Simulation summary

At the r²SCAN+rVV10 level, GaInS3 in P1 shows a mean atoms-in-molecules (AIM) basin volume for In of 16.3 Å^3, a mean atoms-in-molecules (AIM) basin volume for Ga of 12.7 Å^3 and a mean atoms-in-molecules (AIM) basin volume for S of 28.3 Å^3.

According to optPBE-vdW, B2Ga2Ru3 in Cmmm (+3.6% strain applied along the [001] axis) has a theoretical E_g of 0.00 eV.

According to r²SCAN+rVV10, galenobismutite (Bi2PbS4) has a high-frequency edge of the phonon DOS of 299 cm⁻¹, a frequency of the uppermost LO branch as q → 0 of 299 cm⁻¹, a phonon band center of 140 cm⁻¹, a Debye temperature Θ_D based on the mean phonon frequency ⟨ω⟩ of 268 K, a largest gap in the vibrational density of states (VDOS) of 0 cm⁻¹ and a ZPE of 26.0 meV atom⁻¹.

At the r²SCAN level, Ba3InZn2 in P4/mmm shows a reflectivity at 450 nm of 66 %, a reflectivity at 550 nm of 61 %, a reflectivity at 633 nm of 60 % and a reflectivity at 650 nm of 60 %.

According to r²SCAN+rVV10, S2TeY4 in R-3m has an interlayer slip barrier per unit area of 10.68 meV/Å^2 and a sliding barrier ΔE_slide (larger value if there are two inequivalent gaps) of 10.68 meV/Å^2.

At the r²SCAN level, B2Ni2Tc in C2/m shows a density of 8.61 g/cm3, a ΔE vs. competing phases of 52 meV atom⁻¹, an energy of cohesion of 5.88 eV per atom and a DOS(E_F) of 0.47 per eV per atom.

According to r²SCAN+rVV10 with HSE06 band edges, a F_{Se} center in SSeSi in C2/m (growth conditions giving the lowest defect formation energy) has a ΔH_f (E_F = E_VBM + E_g/2) of 2.01 eV.

At the r²SCAN+rVV10 level, Se4TeZr in C2/m shows a m_e* of 0.22 mₑ.

According to r²SCAN, Pt2Y4Zn5 in P2/m has a width of the hyperbolic region of 0.00 eV and an avg. Im ε_inter for λ from 800 to 2500 nm of 42.

According to r²SCAN+rVV10, BaBiCuSe3 in P2_1/m has an enthalpy of formation of -1.04 eV per atom.

According to MS-B86bl, a neutral Mg-on-Co antisite in MgRhCoSi in F-43m (32-atom cell) has a DOS near E_F (about ±0.4 eV) of 0.404 states/eV per atom.

According to r²SCAN, H2I3O9Rb in P1 has an enthalpy of formation of -0.66 eV per atom.